DFT results

We ran r²SCAN+rVV10 on PuCl3 (space group R-3) and found that its Pu 6d electron count per atom (filled states) is 1.7, its Pu 5f electron count per atom (filled states) is 5.3, its Pu 5f-band center vs. VBM (occupied states) is -0.57 eV, its Cl 3p electron count per atom (filled states) is 5.3 and its Cl 3p-band center vs. VBM (occupied states) is -3.48 eV.

When Y₆Ge₃S₁₄ (space group P3, no. 143) is calculated with r²SCAN, the Y 4d electron count per atom (filled states) is 1.7, the Ge 4s electron count per atom (filled states) is 1.4, the Ge 4s-band center vs. VBM (occupied states) is -8.94 eV, the Ge 4p electron count per atom (filled states) is 2.1, the S 3p electron count per atom (filled states) is 4.7 and the S 3p-band center vs. VBM (occupied states) is -3.14 eV.

When Pt₂Rh₆Ru₃ (space group P1̄, no. 2) is calculated with r²SCAN, the Ru 4d electron count per atom (filled states) is 7.1, the band center ε_4d − EF of occupied Ru states is -3.08 eV, the Rh 4d electron count per atom (filled states) is 8.1, the band center ε_4d − EF of occupied Rh states is -3.15 eV, the Pt 5d electron count per atom (filled states) is 8.8 and the band center ε_5d − EF of occupied Pt states is -4.12 eV.

When ZnAuLa₆ (space group I4/mmm, no. 139) is calculated with r²SCAN, the Zn 3d electron count per atom (filled states) is 9.9 and the band center ε_3d − EF of occupied Zn states is -7.22 eV.

We ran r²SCAN on SnGa₂S₄ (space group Cccm, no. 66) and found that its Sn 5s electron count per atom (filled states) is 1.9, its Sn 5s-band center vs. VBM (occupied states) is -5.32 eV, its Sn 5p electron count per atom (filled states) is 1.4, its Ga 4s electron count per atom (filled states) is 0.9, its Ga 4s-band center vs. VBM (occupied states) is -7.65 eV and its Ga 4p electron count per atom (filled states) is 1.7.

We ran r²SCAN on Co₄Fe (space group R3̄m, no. 166) and found that its Fe 3d electron count per atom (filled states) is 6.7, its band center ε_3d − EF of occupied Fe states is -3.30 eV, its Co 3d electron count per atom (filled states) is 7.7 and its band center ε_3d − EF of occupied Co states is -3.18 eV.

When In₃Cu₃Ba (space group Pmmn, no. 59) is calculated with r²SCAN, the In 5p electron count per atom (filled states) is 2.5 and the band center ε_5p − EF of occupied In states is -2.74 eV.

We ran r²SCAN on Co3AlSi5 (space group C2/c) and found that its Co 3d electron count per atom (filled states) is 8.1, its band center ε_3d − EF of occupied Co states is -2.06 eV, its Al 3p electron count per atom (filled states) is 2.1, its band center ε_3p − EF of occupied Al states is -4.68 eV, its Si 3p electron count per atom (filled states) is 2.8 and its band center ε_3p − EF of occupied Si states is -4.32 eV.

We ran r²SCAN on Co6AlGe (space group P4/mmm) and found that its Co 3d electron count per atom (filled states) is 7.8, its band center ε_3d − EF of occupied Co states is -2.69 eV, its Al 3p electron count per atom (filled states) is 2.7, its band center ε_3p − EF of occupied Al states is -4.15 eV, its Ge 4s electron count per atom (filled states) is 1.4 and its band center ε_4s − EF of occupied Ge states is -10.16 eV.

When kyawthuite (BiSbO4) (space group C2/c) is calculated with r²SCAN, the Bi 6s electron count per atom (filled states) is 1.7, the Bi 6s-band center vs. VBM (occupied states) is -7.76 eV, the Bi 6p electron count per atom (filled states) is 1.3, the Bi 6p-band center vs. VBM (occupied states) is -3.40 eV, the Sb 5s electron count per atom (filled states) is 0.7 and the Sb 5s-band center vs. VBM (occupied states) is -8.03 eV.

When Ba8Sr2Ga (space group C2/m) is calculated with r²SCAN, the Ba 5p electron count per atom (filled states) is 6.0, the band center ε_5p − EF of occupied Ba states is -14.68 eV, the Ga 4s electron count per atom (filled states) is 1.8, the band center ε_4s − EF of occupied Ga states is -5.49 eV, the Ga 4p electron count per atom (filled states) is 3.4 and the band center ε_4p − EF of occupied Ga states is -0.90 eV.

We ran r²SCAN on Ba3Ga2Ge4 (space group C2/m) and found that its Ba 5p electron count per atom (filled states) is 5.9, its band center ε_5p − EF of occupied Ba states is -13.83 eV, its Ga 4s electron count per atom (filled states) is 1.2, its band center ε_4s − EF of occupied Ga states is -6.57 eV, its Ga 4p electron count per atom (filled states) is 2.5 and its band center ε_4p − EF of occupied Ga states is -3.02 eV.

We ran r²SCAN on Ru₁₀V₃Sc₃B₄ (space group Amm2, no. 38) and found that its B 2p electron count per atom (filled states) is 2.4 and its band center ε_2p − EF of occupied B states is -4.07 eV.

We ran r²SCAN on CaBi₃O₁₃P₃ (space group P2₁/m, no. 11) and found that its Bi 6s electron count per atom (filled states) is 1.8, its Bi 6s-band center vs. VBM (occupied states) is -8.65 eV, its Bi 6p electron count per atom (filled states) is 1.2, its Bi 6p-band center vs. VBM (occupied states) is -4.99 eV, its P 3p electron count per atom (filled states) is 1.1 and its P 3p-band center vs. VBM (occupied states) is -5.85 eV.

When RhMn₂Cr (space group P4/mmm, no. 123) is calculated with r²SCAN, the Cr 3d electron count per atom (filled states) is 5.0, the band center ε_3d − EF of occupied Cr states is -2.66 eV, the Mn 3d electron count per atom (filled states) is 5.5, the band center ε_3d − EF of occupied Mn states is -3.10 eV, the Rh 4d electron count per atom (filled states) is 8.5 and the band center ε_4d − EF of occupied Rh states is -2.85 eV.

When Ni₂P₅O₁₆ (space group P2/c, no. 13) is calculated with r²SCAN+U, the Ni 3d electron count per atom (filled states) is 8.0, the band center ε_3d − EF of occupied Ni states is -3.58 eV, the P 3p electron count per atom (filled states) is 1.1, the band center ε_3p − EF of occupied P states is -5.97 eV, the O 2p electron count per atom (filled states) is 5.0 and the band center ε_2p − EF of occupied O states is -3.39 eV.

When AlCuAg₂F₆ (space group C2/m, no. 12) is calculated with r²SCAN, the F 2p electron count per atom (filled states) is 5.7 and the F 2p-band center vs. VBM (occupied states) is -4.64 eV.

We ran r²SCAN on Ni₃Sb₂Se₂ (space group C2/m, no. 12) and found that its Se 4p electron count per atom (filled states) is 4.5 and its band center ε_4p − EF of occupied Se states is -3.97 eV.

When Y2GaSi (space group Amm2) is calculated with r²SCAN, the Y 4d electron count per atom (filled states) is 2.0, the band center ε_4d − EF of occupied Y states is -1.82 eV, the Ga 4s electron count per atom (filled states) is 1.1, the band center ε_4s − EF of occupied Ga states is -6.51 eV, the Ga 4p electron count per atom (filled states) is 2.4 and the band center ε_4p − EF of occupied Ga states is -2.30 eV.

We ran r²SCAN+rVV10 on C₁₀H₉NO₅S (space group P1̄, no. 2) and found that its C 2p electron count per atom (filled states) is 2.7, its C 2p-band center vs. VBM (occupied states) is -4.50 eV, its H 1s electron count per atom (filled states) is 0.7, its H 1s-band center vs. VBM (occupied states) is -5.04 eV, its O 2p electron count per atom (filled states) is 4.6 and its O 2p-band center vs. VBM (occupied states) is -3.07 eV.

When Ag₄Cl₃F₂ (space group C2/c, no. 15) is calculated with r²SCAN, the Ag 4d electron count per atom (filled states) is 9.8, the band center ε_4d − EF of occupied Ag states is -2.35 eV, the Cl 3p electron count per atom (filled states) is 5.5, the band center ε_3p − EF of occupied Cl states is -3.04 eV, the F 2p electron count per atom (filled states) is 5.7 and the band center ε_2p − EF of occupied F states is -3.82 eV.

When Pd₁₄CrTe (space group P4/mmm, no. 123) is calculated with r²SCAN, the Cr 3d electron count per atom (filled states) is 4.8, the band center ε_3d − EF of occupied Cr states is -1.78 eV, the Pd 4d electron count per atom (filled states) is 9.3, the band center ε_4d − EF of occupied Pd states is -2.57 eV, the Te 5s electron count per atom (filled states) is 1.7 and the band center ε_5s − EF of occupied Te states is -12.70 eV.

When ScRhGe (space group P-62m) is calculated with r²SCAN, the Ge 4p electron count per atom (filled states) is 3.1 and the band center ε_4p − EF of occupied Ge states is -3.19 eV.

When NiGe₂P₃ (space group Imm2, no. 44) is calculated with r²SCAN, the Ni 3d electron count per atom (filled states) is 8.9, the band center ε_3d − EF of occupied Ni states is -2.16 eV, the Ge 4s electron count per atom (filled states) is 1.3, the band center ε_4s − EF of occupied Ge states is -9.84 eV, the Ge 4p electron count per atom (filled states) is 2.4 and the P 3p electron count per atom (filled states) is 3.6.